Ba3(AsO4)2 [R-3m]; diffusion Monte Carlo on cohesion (with LDA's fixed nodes); cohesive energy by diffusion Monte Carlo 5.17 eV per atom
C5H11N [P21/c]; diffusion Monte Carlo on cohesion (with LDA's fixed nodes); cohesive energy by diffusion Monte Carlo 4.22 eV per atom
LiCaAs [Pnma]; diffusion Monte Carlo on cohesion (with LDA's fixed nodes); cohesive energy by diffusion Monte Carlo 3.35 eV per atom